DFT results

Crystal  Space group  Case  Functional  Remark  Result  measured
AgBa$_{2}$Te  Cmcm, #63  -  r2SCAN+rVV10  -  unscreened free-carrier plasma energy ħω_p 2.37 eV; minimum principal-axis bare plasma energy ħω_p,min 0.82 eV; lowest plasmon excitation energy 10.06 eV; percentage of solar radiation absorbed by an opaque slab 68 %; T$_{lum}$ (film thickness 10 nm) 67 %; hyperbolic bandwidth 0.25 eV  -
CoScBC  Pm, #6  ordered Pm structure with 100% unlike-atom pairs  AM05  doubtful: it includes the strain energy of another functional's geometry  energy relative to the Pmm2 ordering -39.13 meV/atom  -
MoCu$_{2}$Se$_{4}$  P$\bar{4}$2m, #111  nanosheet, 1L nanosheet  LDA  -  cleavage energy 0.32 J/m2  -
C66H26Si8 glass (2.274 g/cc)  -  -  r2SCAN+rVV10  a learned potential made the glass  pressure 8.0 GPa  -
PdS2O6F2  P-3  -  r2SCAN+rVV10  -  elastic stiffness C11 51.8 GPa; elastic stiffness C12 10.4 GPa; elastic stiffness C13 14.7 GPa; elastic stiffness C33 31.9 GPa; elastic stiffness C44 16.1 GPa; elastic stiffness C14 -8.1 GPa  -
Ba$_{3}$GeO$_{4}$  Pmn2$_{1}$, #31  holes in the valence band  r2SCAN + SOC  -  highest power factor normalised by the relaxation time at 300 K 12 ×10¹⁰ W/(m K² s); highest power factor normalised by the relaxation time at 600 K 35 ×10¹⁰ W/(m K² s); highest power factor normalised by the relaxation time at 900 K 53 ×10¹⁰ W/(m K² s)  -
YAcO2Se  P4mm, tetragonal  -  r2SCAN  -  computed band gap E$_{g}$ 3.44 eV  -
LiBi3O4At2  Amm2  -  PBEsol  -  atomic volume 21.1 Å³/atom  -
Ag$_{6}$Ti$_{2}$HfMg$_{3}$  Cmmm, #65  uniaxially strained by +2% along [100]  LDA  -  DOS near E$_{F}$ (about ±0.4 eV) 0.842 states/eV per atom; electron spin polarization in an energy window around E$_{F}$ 1.26 %; maximum site-projected spin moment 0.329 μB  -
WRbSbO$_{6}$  Ima2, #46  -  r2SCAN shifted to the HSE06 gap  -  static index of refraction (electronic only) 1.94; optical dielectric constant 3.77; index of refraction n for 589 nm light 1.99; long-wavelength birefringence 0.031; birefringence at 589 nm 0.041; V$_{d}$ 25  -
GaSrSbO$_{5}$  C2/c, #15  electrons as charge carriers  HSE06 + SOC  -  thermoelectric power (TEP) at 300 K with doping of 1e+18 per cubic centimetre -357 μV K⁻¹; thermoelectric power (TEP) at 300 K with doping of 1e+19 per cubic centimetre -172 μV K⁻¹; thermoelectric power (TEP) at 300 K with doping of 1e+20 per cubic centimetre -49 μV K⁻¹  -
Bi3ScS6  P21/m  -  r2SCAN + SOC  The undoped crystal's own electrons and holes change the coefficient by 10 μV/K or more up to 10¹⁹ per cm³ at 900 K, and the second set's often at heavier doping and lower temperature too. Those values hang on the gap, and on giving electrons and holes the same relaxation time. r2SCAN usually makes a gap too narrow. HSE06 gives these bands a gap of 1.07 eV  Seebeck coefficient S of the undoped material at 600 K -170 μV K⁻¹; Seebeck coefficient S of the undoped material at 900 K -114 μV K⁻¹  -
CaTi(PO4)2  C2/m, monoclinic  -  r2SCAN  -  m$_{h}$* along b 1.7 m_0; effective mass of holes at an angle of 20° to [10$\bar{1}$] 3.1 m_0  -
LiB2N2H11  P21/c  -  HSE06  -  computed band gap E$_{g}$ 6.36 eV  -
wurtzite magnesium selenide  -  -  HSE06  -  computed band gap E$_{g}$ 3.67 eV  MgSe (zinc blende, F-43m): band gap = 4.05 eV (300 K)
P4bm Ba$_{2}$TiSi$_{2}$O$_{8}$ (100)/Fd$\bar{3}$m silicon (111)  -  -  r2SCAN+rVV10  -  shortest distance across the interface 1.67 Å  -
tetragonal Nb$_{4}$N$_{3}$  -  uniaxially strained by +0.75% along [110]  r2SCAN  -  mean transverse strain ε$_{trans}$ -0.204 %  -
Ce$_{3}$LiNa$_{3}$S$_{8}$  R$\bar{3}$m, #166  -  r2SCAN  -  atomic volume 24.3 Å³/atom  -
podlesnoite (BaCa$_{2}$C$_{2}$O$_{6}$F$_{2}$)  -  at a temperature of 300 K  r2SCAN  -  frequency below which phonons contribute 50% of κ$_{L}$ 56 1/cm; frequency below which phonons contribute 90% of κ$_{L}$ 242 1/cm  -
non-crystalline hafnium-oxygen (33.3 at.% Hf and 66.7 at.% O)  -  C interstitial defect, averaged over sites  HSE06  this method failed its lab check; a learned potential made the glass  charge-state transition level (4+/2+) referenced to the VBM 2.89 eV; charge-state transition level (4+/2+) under the CBM 2.73 eV; charge-state transition level (2+/0) referenced to the VBM 3.76 eV; charge-state transition level (2+/0) under the CBM 1.86 eV; charge-state transition level (0/2−) referenced to the VBM 3.60 eV; charge-state transition level (0/2−) under the CBM 2.02 eV  -
CoAl(110) on LiGaO2(100) (β-NaFeO2 structure)  -  -  r2SCAN+rVV10  -  vertical distance across the interface 1.75 Å  -
SnPd$_{2}$Y$_{2}$  Cmmm, #65  -  r2SCAN  -  resistivity–mean free path product along the worst axis 25.9 ×10⁻¹⁶ Ω m²  -
Zn$_{2}$CuZr$_{3}$  P4mm, #99  -  MACE-MPA-0 (machine-learned potential)  -  lowest optical phonon frequency at Γ (imaginary shown as negative) 72.70 1/cm  -
calcium monophosphide (CaP)  P$\bar{6}$2m, #189  Si substitutional on P, Wyck. 2e, frac. coords [0, 0, 0.3]  r2SCAN with HSE06 band edges  -  charge-state transition level (+/0) referenced to the VBM 0.17 eV; charge-state transition level (+/0) under the CBM 0.83 eV; charge-state transition level (0/−) referenced to the VBM 0.58 eV; charge-state transition level (0/−) under the CBM 0.43 eV  -